Calculated properties

Calculations on CsRb3K2Sb2 [P3m1] with r2SCAN+rVV10 yield a nearest-neighbour K–Sb distance of 3.55 Å, a nearest-neighbour Rb–Sb distance of 3.75 Å, a nearest-neighbour Cs–Rb distance of 3.77 Å and a closest Rb–Rb contact distance of 3.78 Å.
Calculations on Pb2GeCl6 [P2_1/c] with r2SCAN+rVV10 yield a nearest-neighbour Ge–Cl distance of 2.63 Å and a nearest-neighbour Pb–Cl distance of 2.80 Å.
Calculations on La2AlSn2 [C2/m] with DFT-r2SCAN yield a nearest-neighbour Al–Sn distance of 2.68 Å and a nearest-neighbour La–Al distance of 3.20 Å.
With DFT-r2SCAN, we obtain for MnFeP2 [P2_1/m] a nearest-neighbour Fe–P distance of 2.25 Å and a nearest-neighbour Mn–P distance of 2.26 Å.
Calculations on Hf2CCl2 [P-3m1] with r2SCAN+rVV10 yield a nearest-neighbour Hf–C distance of 2.27 Å and a nearest-neighbour Hf–Cl distance of 2.64 Å.
With r2SCAN+rVV10, we obtain for Li3BaSb2 [C2/m] a nearest-neighbour Li–Sb distance of 2.74 Å and a nearest-neighbour Ba–Sb distance of 3.58 Å.
With DFT-r2SCAN, we obtain for SrScZn4 [P6/mmm] a closest Zn–Zn contact distance of 2.55 Å, a nearest-neighbour Sc–Zn distance of 2.90 Å and a nearest-neighbour Sr–Zn distance of 3.45 Å.
With DFT-r2SCAN, we obtain for AgHgAsS3 [Cc] a nearest-neighbour As–S distance of 2.26 Å, a nearest-neighbour Hg–S distance of 2.45 Å and a nearest-neighbour Ag–S distance of 2.51 Å.
With DFT-r2SCAN, we obtain for SrPdS2 [Cmcm] a nearest-neighbour Pd–S distance of 2.37 Å and a nearest-neighbour Sr–S distance of 2.97 Å.
Calculations on Ba3Sr5Cu4Co4O24 [Cm] with r2SCAN+U yield a nearest-neighbour Co–O distance of 1.72 Å, a nearest-neighbour Cu–O distance of 1.91 Å, a nearest-neighbour Sr–O distance of 2.63 Å and a nearest-neighbour Ba–O distance of 2.74 Å.
Calculations on CaV2O6 [C2/m] with DFT-r2SCAN yield a nearest-neighbour V–O distance of 1.62 Å and a nearest-neighbour Ca–O distance of 2.33 Å.
With DFT-r2SCAN, we obtain for Ca2Pt4CuAl3 [P-4m2] a nearest-neighbour Pt–Al distance of 2.45 Å, a nearest-neighbour Pt–Cu distance of 2.55 Å and a nearest-neighbour Ca–Pt distance of 3.11 Å.
With r2SCAN+rVV10, we obtain for Tl2AgVS4 [C2/c] a nearest-neighbour V–S distance of 2.16 Å, a nearest-neighbour Ag–S distance of 2.52 Å and a nearest-neighbour Tl–S distance of 3.07 Å.
With DFT-r2SCAN, we obtain for La2CuScSe5 [Cmc2_1] a nearest-neighbour Cu–Se distance of 2.40 Å, a nearest-neighbour Sc–Se distance of 2.59 Å and a nearest-neighbour La–Se distance of 3.01 Å.
Calculations on MgZnSnO4 [Imma] with DFT-r2SCAN yield a nearest-neighbour Zn–O distance of 1.98 Å, a nearest-neighbour Sn–O distance of 2.03 Å and a nearest-neighbour Mg–O distance of 2.08 Å.
With DFT-r2SCAN, we obtain for Ti2Nb6Rh [C2/m] a nearest-neighbour Ti–Rh distance of 2.63 Å and a closest Nb–Nb contact distance of 2.69 Å.
With DFT-r2SCAN, we obtain for Hf6Co5 [Immm] a nearest-neighbour Hf–Co distance of 2.69 Å.
Calculations on CaY2Al2 [P4/mbm] with DFT-r2SCAN yield a closest Al–Al contact distance of 2.74 Å, a nearest-neighbour Y–Al distance of 3.13 Å and a nearest-neighbour Ca–Al distance of 3.34 Å.
With DFT-r2SCAN, we obtain for Pd9Pt2Ag [P4/mmm] a closest Pd–Pd contact distance of 2.76 Å, a nearest-neighbour Pd–Pt distance of 2.76 Å and a nearest-neighbour Pd–Ag distance of 2.77 Å.
With DFT-r2SCAN, we obtain for Na2RhTeO6 [R3] a nearest-neighbour Te–O distance of 1.94 Å, a nearest-neighbour Rh–O distance of 2.00 Å and a nearest-neighbour Na–O distance of 2.27 Å.
With DFT-r2SCAN, we obtain for Ba2SrPoO6 [R-3] a nearest-neighbour Po–O distance of 2.05 Å, a nearest-neighbour Sr–O distance of 2.42 Å and a nearest-neighbour Ba–O distance of 2.72 Å.
With DFT-r2SCAN, we obtain for Fe2Sn3 [P-4c2] a nearest-neighbour Fe–Sn distance of 2.58 Å.
Calculations on ordered ZrTe0.5Se0.5 [P4mm] with DFT-r2SCAN yield a nearest-neighbour Zr–Se distance of 2.77 Å and a nearest-neighbour Zr–Te distance of 2.92 Å.
With DFT-r2SCAN, we obtain for Fr2Hg2F7 [C2/m] a nearest-neighbour Hg–F distance of 2.02 Å and a nearest-neighbour Fr–F distance of 3.02 Å.
With r2SCAN+rVV10, we obtain for Am5S6 [C2/m] a nearest-neighbour Am–S distance of 2.78 Å.
With DFT-r2SCAN, we obtain for hollandite TiO2 a nearest-neighbour Ti–O distance of 1.87 Å.
Calculations on Ra2CuO3 [Immm] with DFT-r2SCAN yield a nearest-neighbour Cu–O distance of 1.91 Å and a nearest-neighbour Ra–O distance of 2.76 Å.
With DFT-r2SCAN, we obtain for FePSe [P2_1/c] a nearest-neighbour Fe–P distance of 2.29 Å and a nearest-neighbour Fe–Se distance of 2.30 Å.
With DFT-r2SCAN, we obtain for In8Bi [I4/mmm] a closest In–In contact distance of 3.10 Å and a nearest-neighbour In–Bi distance of 3.22 Å.
With DFT-r2SCAN, we obtain for Ba3Sr3ZnIn2 [P-62m] a nearest-neighbour Ba–Zn distance of 3.37 Å, a nearest-neighbour Ba–In distance of 3.70 Å and a nearest-neighbour Sr–In distance of 3.74 Å.
With DFT-r2SCAN, we obtain for Sr2MgIn [Cmcm] a nearest-neighbour Mg–In distance of 2.97 Å and a nearest-neighbour Sr–In distance of 3.54 Å.
Calculations on Cu3GaV4O14 [P1] with r2SCAN+U yield a nearest-neighbour V–O distance of 1.63 Å, a nearest-neighbour Ga–O distance of 1.87 Å and a nearest-neighbour Cu–O distance of 1.91 Å.